DFT results

| compound | space group | theory | remark | result |
|---|---|---|---|---|
| Cs₂Pt₄SeS₅ | Cm | PET-OMat-S (machine-learned potential) | - | volume of the conventional unit cell (24 atoms) 652.0 Å³ |
| 2H-tin disulfide | P3̄m1 | B3LYP | it relaxed far from the starting structure | unit cell volume (3 atoms) 107.0 Å³ |
| zinc hexafluorostannate (ZnSnF₆) | P312 | vdW-DF2 | - | unit cell volume 108.9 Å³; number of atoms in the cell 8 |
| LaAcN₃ | I2₁3 | r2SCAN | - | volume of the unit cell 636.8 Å³; number of formula units Z 8 |
| LiCuAl2Se4 | I-4 | HSE06 | - | volume of the conventional unit cell 359.2 Å³; number of atoms in the cell 16 |
| Nd₂SmPa₃O₁₂ | P3̄m1 | r2SCAN | - | conventional cell volume (Z = 1) 245.9 Å³; volume per atom 13.66 Å³ |
| WMoSSe₃ | P3m1 | LDA | - | volume of the unit cell 113.6 Å³; number of atoms in the cell 6; volume per atom 18.93 Å³ |
| SnZn₅Se₂Te₄ | P3m1 | PET-MAD-S 1.6 (machine-learned potential) | - | unit-cell volume 343.7 Å³; number of formula units Z 1 |
| CdSn₂O₂Br₂ | C2/m | r2SCAN+rVV10 | - | unit cell volume (Z = 2) 314.1 Å³; volume per atom 22.43 Å³ |
| Ti₄InGa | C2/m | r2SCAN | doubtful: it relaxed to a cell whose proportions differ from the given one's by over 8% | unit-cell volume 207.3 Å³; number of formula units Z 2 |
| Na₂RuClBr₅ | I4mm | HSE06 | - | cell volume V 619.2 Å³; number of atoms in the cell 18 |
| TaMoSe₄ | Pmma | rVV10 | - | cell volume (Z = 2) 265.4 Å³ |
| YTiRu₂ | P4/mmm | HSE12s | - | volume of the unit cell 66.30 Å³; number of formula units Z 1; volume per atom 16.58 Å³ |
| Hf₃Pt₂Ge₃ | Cmcm | r2SCAN | - | cell volume V (32 atoms) 556.8 Å³ |
| HoCrO4 | I41/amd | r2SCAN+U | - | unit-cell volume (Z = 4) 310.6 Å³ |
| In₅N₂PAs₂ | Imm2 | PBEsol | - | volume of the conventional unit cell (20 atoms) 434.3 Å³; volume per atom 21.72 Å³ |
| Ba₂Ru₃O₈ | C2/m | MACE-MPA-0 (machine-learned potential) | - | unit cell volume (Z = 2) 401.2 Å³; volume per atom 15.43 Å³ |
| ScLaBiFeO6 | R3 | r2SCAN+rVV10 | not the ground state | cell volume V (hexagonal axes, 30 atoms) 382.7 Å³; volume per atom 12.76 Å³ |
| NiTa₂ | Fm3̄m | PBEsol | - | cell volume 203.3 Å³; number of formula units Z 4 |
| HfTa₂AlC₄ | Pmmm | PET-OMAD-S (machine-learned potential) | - | unit cell volume 87.48 Å³; number of atoms in the cell 8 |
| BiSbS₂I₂ | Pmn2₁ | r2SCAN+D3(BJ) | - | volume of the unit cell (12 atoms) 367.0 Å³ |
| Ge₂SnS₂Te | Cm | HSE06 | - | cell volume V 295.9 Å³; number of atoms in the cell 12 |
| Tl₃Mn₂I₈ | C2/m | r2SCAN+U+rVV10 | - | unit cell volume 1081 Å³; number of formula units Z 2 |
| TiNi₃ | P6₃/mmc | PBEsol | - | unit cell volume (8 atoms) 90.13 Å³ |
| RbLaFe₄As₄ | P4/mmm | r2SCAN | - | volume of the unit cell 208.7 Å³; number of atoms in the cell 10 |
| MgCu2GeSe3Te | Cm | PBEsol | - | unit cell volume (16 atoms) 377.0 Å³; volume per atom 23.56 Å³ |
| σ-Ta₂Al | - | PBEsol | - | volume of the conventional unit cell 501.4 Å³; number of atoms in the cell 30 |
| HfZrBr₄Cl₄ | P2 | PBE+D3(BJ) | - | volume of the unit cell (10 atoms) 300.5 Å³ |
| germanium dioxide (GeO₂) | P1 | PBEsol | - | cell volume V (12 atoms) 234.6 Å³ |
| MnPd₆Bi | Fm3̄m | r2SCAN | - | cell volume 515.8 Å³; number of atoms in the cell 32; volume per atom 16.12 Å³ |
| LiYSe2 | P4/mmm | HSE06 | - | cell volume V (4 atoms) 91.40 Å³ |
| CuNiO₂ | I4₁22 | HISS | - | unit cell volume 162.1 Å³; number of atoms in the cell 16 |